First-principles data

r²SCAN predicts that Ca2NiZn3Ga4 intermetallic (space group No. 115) has an unscreened Drude ħω_p of 5.83 eV, a minimum principal-axis bare plasma energy ħω_p,min of 4.59 eV, a position of the lowest plasmon resonance of 13.29 eV, a plasmonic figure of merit −ε′/ε″ at 633 nm of 0.83, an α_s (opaque sample) of 33 % and a visible transmittance T_vis at a film thickness of 10 nm of 32 %.
r²SCAN predicts that Sr6Mg5In intermetallic (space group No. 65) has an unscreened Drude ħω_p of 3.32 eV, a minimum principal-axis bare plasma energy ħω_p,min of 3.24 eV, a position of the lowest plasmon resonance of 9.44 eV, a plasmonic figure of merit −ε′/ε″ at 633 nm of 0.48, an α_s (opaque sample) of 35 % and a visible transmittance T_vis at a film thickness of 10 nm of 38 %.
r2SCAN+rVV10 gives C12H16AuS8 (space group No. 1) an unscreened Drude ħω_p of 1.15 eV, a minimum principal-axis bare plasma energy ħω_p,min of 0.61 eV, a position of the lowest plasmon resonance of 0.80 eV, a width of the transparent region above the plasmon frequency of 1.48 eV, an α_s (opaque sample) of 86 % and a visible transmittance T_vis at a film thickness of 10 nm of 91 %.
r²SCAN predicts that Mg7Sn5 intermetallic (space group No. 12) has an unscreened Drude ħω_p of 4.86 eV, a minimum principal-axis bare plasma energy ħω_p,min of 1.52 eV, a position of the lowest plasmon resonance of 12.24 eV, an α_s (opaque sample) of 41 %, a visible transmittance T_vis at a film thickness of 10 nm of 16 % and a hyperbolic window width of 0.99 eV.
r²SCAN predicts that iridium gold boride (IrAuB) (space group No. 70) has an unscreened Drude ħω_p of 3.43 eV, a minimum principal-axis bare plasma energy ħω_p,min of 2.83 eV, a position of the lowest plasmon resonance of 17.60 eV, an α_s (opaque sample) of 46 %, a visible transmittance T_vis at a film thickness of 10 nm of 23 % and a hyperbolic window width of 0.00 eV.
r²SCAN predicts that ordered NbW2.5Mo2.5 (space group No. 12) has an unscreened Drude ħω_p of 6.88 eV, a minimum principal-axis bare plasma energy ħω_p,min of 6.73 eV, a position of the lowest plasmon resonance of 10.85 eV, a plasmonic figure of merit −ε′/ε″ at 633 nm of 0.04, an α_s (opaque sample) of 35 % and a visible transmittance T_vis at a film thickness of 10 nm of 17 %.
r²SCAN predicts that MgZr3O (space group Cmcm) has an unscreened Drude ħω_p of 2.91 eV, a minimum principal-axis bare plasma energy ħω_p,min of 1.74 eV, a position of the lowest plasmon resonance of 6.45 eV, an α_s (opaque sample) of 44 %, a visible transmittance T_vis at a film thickness of 10 nm of 22 % and a hyperbolic window width of 0.00 eV.
r²SCAN predicts that nickel cobalt sulfide (NiCo2S4) (space group No. 227) has an unscreened Drude ħω_p of 2.73 eV, an α_s (opaque sample) of 50 %, a visible transmittance T_vis at a film thickness of 10 nm of 22 % and an average interband contribution to Im(ε) in the 800–2500 nm range of 15.
r²SCAN gives Zr3Ir2Sn3 intermetallic (space group No. 189) an unscreened Drude ħω_p of 3.59 eV, a minimum principal-axis bare plasma energy ħω_p,min of 3.52 eV, a position of the lowest plasmon resonance of 15.55 eV, an α_s (opaque sample) of 41 %, a visible transmittance T_vis at a film thickness of 10 nm of 20 % and a hyperbolic window width of 0.00 eV.
r2SCAN+rVV10 gives C18H16IS8 (space group No. 2) an unscreened Drude ħω_p of 0.82 eV, a minimum principal-axis bare plasma energy ħω_p,min of 0.05 eV, a position of the lowest plasmon resonance of 0.62 eV, a width of the transparent region above the plasmon frequency of 1.95 eV, an α_s (opaque sample) of 86 % and a visible transmittance T_vis at a film thickness of 10 nm of 82 %.
r²SCAN predicts that palladium silver fluoride (PdAg2F) (space group No. 187) has an unscreened Drude ħω_p of 4.20 eV, a minimum principal-axis bare plasma energy ħω_p,min of 1.82 eV, an α_s (opaque sample) of 52 %, a visible transmittance T_vis at a film thickness of 10 nm of 47 %, a hyperbolic window width of 0.59 eV and an average interband contribution to Im(ε) in the 800–2500 nm range of 8.3.
r2SCAN+rVV10 gives PtIrTe6 (space group R-3) an unscreened Drude ħω_p of 3.64 eV, a minimum principal-axis bare plasma energy ħω_p,min of 2.83 eV, a position of the lowest plasmon resonance of 18.18 eV, an α_s (opaque sample) of 40 %, a visible transmittance T_vis at a film thickness of 10 nm of 15 % and a hyperbolic window width of 0.00 eV.
r2SCAN+rVV10 predicts that La7C2Bi3 (space group Cmmm) has an unscreened Drude ħω_p of 2.91 eV, a minimum principal-axis bare plasma energy ħω_p,min of 1.29 eV, a position of the lowest plasmon resonance of 7.98 eV, an α_s (opaque sample) of 55 %, a visible transmittance T_vis at a film thickness of 10 nm of 33 % and a hyperbolic window width of 0.00 eV.
r2SCAN+rVV10 gives calcium molybdenum telluride (CaMo6Te6) (space group No. 174) an unscreened Drude ħω_p of 1.66 eV, a minimum principal-axis bare plasma energy ħω_p,min of 0.35 eV, a position of the lowest plasmon resonance of 0.64 eV, an interband absorption onset energy of 1.08 eV, a width of the transparent region above the plasmon frequency of 0.44 eV and an α_s (opaque sample) of 57 %.
r²SCAN gives CoNi intermetallic (space group No. 187) an unscreened Drude ħω_p of 7.15 eV, a minimum principal-axis bare plasma energy ħω_p,min of 6.74 eV, a plasmonic figure of merit −ε′/ε″ at 633 nm of 0.21, an α_s (opaque sample) of 29 %, a visible transmittance T_vis at a film thickness of 10 nm of 13 % and a hyperbolic window width of 0.00 eV.
r²SCAN predicts that Mg4Zr3 intermetallic (space group No. 139) has an unscreened Drude ħω_p of 3.77 eV, a minimum principal-axis bare plasma energy ħω_p,min of 2.00 eV, a plasmonic figure of merit −ε′/ε″ at 633 nm of 0.15, an α_s (opaque sample) of 39 %, a visible transmittance T_vis at a film thickness of 10 nm of 21 % and an average interband contribution to Im(ε) in the 800–2500 nm range of 39.
r²SCAN gives ScMg2Al intermetallic (space group No. 47) an unscreened Drude ħω_p of 5.05 eV, a minimum principal-axis bare plasma energy ħω_p,min of 4.11 eV, a position of the lowest plasmon resonance of 12.88 eV, a plasmonic figure of merit −ε′/ε″ at 633 nm of 0.17, an α_s (opaque sample) of 39 % and a visible transmittance T_vis at a film thickness of 10 nm of 24 %.
r²SCAN gives MgZrAu2 (space group Fm-3m) an unscreened Drude ħω_p of 5.32 eV, a position of the lowest plasmon resonance of 11.89 eV, a plasmonic figure of merit −ε′/ε″ at 633 nm of 0.16, an α_s (opaque sample) of 43 %, a visible transmittance T_vis at a film thickness of 10 nm of 40 % and an average interband contribution to Im(ε) in the 800–2500 nm range of 27.
r2SCAN+rVV10 gives calcium lanthanum sulfide (CaLa4S5) (space group No. 87) an unscreened Drude ħω_p of 4.40 eV, a minimum principal-axis bare plasma energy ħω_p,min of 4.10 eV, a position of the lowest plasmon resonance of 2.14 eV, a width of the transparent region above the plasmon frequency of 0.00 eV, a plasmonic figure of merit −ε′/ε″ at 633 nm of 0.98 and an α_s (opaque sample) of 42 %.
r²SCAN gives Nb4SiC2S (space group No. 187) an unscreened Drude ħω_p of 4.55 eV, a minimum principal-axis bare plasma energy ħω_p,min of 4.24 eV, a position of the lowest plasmon resonance of 21.81 eV, a plasmonic figure of merit −ε′/ε″ at 633 nm of 0.26, an α_s (opaque sample) of 39 % and a visible transmittance T_vis at a film thickness of 10 nm of 25 %.
r²SCAN predicts that Ni4IrZn3 intermetallic (space group No. 51) has an unscreened Drude ħω_p of 2.54 eV, a minimum principal-axis bare plasma energy ħω_p,min of 1.87 eV, a position of the lowest plasmon resonance of 13.18 eV, a plasmonic figure of merit −ε′/ε″ at 633 nm of 0.50, an α_s (opaque sample) of 34 % and a visible transmittance T_vis at a film thickness of 10 nm of 22 %.
r²SCAN gives Zr3Ni7P4 (space group C2/m) an unscreened Drude ħω_p of 2.10 eV, a minimum principal-axis bare plasma energy ħω_p,min of 1.67 eV, a position of the lowest plasmon resonance of 20.27 eV, an α_s (opaque sample) of 48 %, a visible transmittance T_vis at a film thickness of 10 nm of 23 % and a hyperbolic window width of 0.00 eV.
r²SCAN gives ordered Sr0.5Ca0.5Ni2Ge (space group No. 187) an unscreened Drude ħω_p of 5.33 eV, a minimum principal-axis bare plasma energy ħω_p,min of 1.74 eV, a position of the lowest plasmon resonance of 6.76 eV, a plasmonic figure of merit −ε′/ε″ at 633 nm of 0.18, an α_s (opaque sample) of 43 % and a visible transmittance T_vis at a film thickness of 10 nm of 40 %.
r²SCAN predicts that yttrium platinum germanide (YPt2Ge) (space group No. 62) has an unscreened Drude ħω_p of 2.70 eV, a minimum principal-axis bare plasma energy ħω_p,min of 2.12 eV, a position of the lowest plasmon resonance of 13.91 eV, an α_s (opaque sample) of 48 %, a visible transmittance T_vis at a film thickness of 10 nm of 22 % and a hyperbolic window width of 0.00 eV.